DFT results

W29Si40Bi8As2 [P4/mmm, no. 123] / r²SCAN / total spin moment 0.00 μB/formula unit
CoNi [Pnma, no. 62] / GGA-PBEsol / net magnetic moment per formula unit 2.35 μB
Rh3Ga3Ge4 [Im-3m, no. 229] / r²SCAN / net magnetic moment per formula unit 0.00 μB
Ti4FeAl2O [P-3m1, no. 164] / HSE (remark: doubtful: a missing or small moment may come from starting with too little spin, or none) / total magnetic moment per formula unit 0.00 μB
Bi2FeAlO6 [P4/mmm, no. 123] / r²SCAN (remark: another spin order may be lower) / net magnetic moment 4.72 μB/formula unit
GeHCl3 [Pnma] / r²SCAN+rVV10 / magnetic moment 0.00 μB/formula unit
Ni3NbO6 [C2/c, no. 15] / r²SCAN+U (remark: the magnetic order is undecided) / magnetic moment 1.0 μB/formula unit
VRuPtAu [Pmmm] / r²SCAN (remark: doubtful) / magnetic moment per formula unit 0.30 μB
SbAsSe3 [P2_1/c, no. 14] / HSE06+D3 / total magnetic moment 0.00 μB/formula unit
In3AlSe4 [R3m, no. 160] / r²SCAN+rVV10 / net magnetic moment 0.00 μB per formula unit
KRh6As4 [P-6m2, no. 187] / LDA / net magnetic moment 0.00 μB per formula unit
LiPd2Sn [Fm-3m] / GGA-PBE / net moment 0.00 μB per formula unit
SrBiFeTiO6 [R3, no. 146] / GGA-PBEsol (remark: not the ground state) / total magnetic moment 5.0 μB per formula unit
L12 triiron aluminide / GGA-PBEsol / net magnetic moment 6.75 μB per formula unit
manganese(II) oxide (MnO) [P4_2/mnm, no. 136] / r²SCAN+U / total magnetic moment per formula unit 0.00 μB
Ra2MgMoO6 [P-3m1, no. 164] / r²SCAN+rVV10 / total magnetic moment 0.00 μB per formula unit
Cs3Co2Fe3O10 [I-42d, no. 122] / r²SCAN+U / net magnetic moment per formula unit 0.00 μB
K2FeGe3Se8 [P2_1, no. 4] / PBE+D3 (remark: D3 may have made this false; in its own antiferromagnetic order) / magnetic moment 0.00 μB per formula unit
Pt2HfSi [Cmcm] / r²SCAN / magnetic moment per formula unit 0.00 μB
trigonal Fe3B7O13I boracite / r²SCAN / net magnetic moment 0.00 μB per formula unit
beta-scandium oxyhydroxide / r²SCAN+rVV10 / net moment per formula unit 0.00 μB
sodium yttrium fluoride (NaYF4) [P-6, no. 174] / r²SCAN / total magnetic moment 0.00 μB per formula unit
Tl4As2O7 [P-3m1] / r²SCAN / total spin moment per formula unit 0.00 μB
Ti2NiH2 [I4/mmm] / r²SCAN / total magnetic moment 1.19 μB/formula unit
ZrOs2 [I4/mmm, no. 139] / r²SCAN / net moment 0.00 μB/formula unit
IrCoNiAl3 [P3m1, no. 156] / GGA-PBE (remark: another spin order may be lower) / net magnetic moment 0.90 μB per formula unit
TaVSe5 [I4mm] / GGA-PBEsol (remark: another spin order may be lower) / net moment 0.86 μB per formula unit
Y12Pd2Tl3 [I4/mmm] / r²SCAN / magnetic moment per formula unit 0.00 μB
cubic Laves phase HfW2 / r²SCAN / total magnetic moment 0.00 μB/formula unit
KHg2TiF6 [P-1] / r²SCAN+U / magnetic moment 0.00 μB/formula unit
VNiSb [P6_3/mmc, no. 194] / GGA-PBEsol (remark: other calculations of this phase find no net moment) / total spin moment per formula unit 1.08 μB
Zn8Ge8Sb15Se [C2, no. 5] / HSEsol / magnetic moment 0.00 μB/formula unit